DFT results

Ca₂SmAlO₅ in P4mm / PET-OMat, quasi-harmonic to first order, at constant pressure (on a structure that the potential relaxed and DFT didn't) / Cp at 300 K (MLIP) 185.4 J/(mol K)
1T-Li₂NiO₂ / a learned potential, quasi-harmonic to first order, at constant pressure, on a structure that the potential relaxed and DFT didn't / Cp at 300 K (MLIP) 92.0 J/(mol K)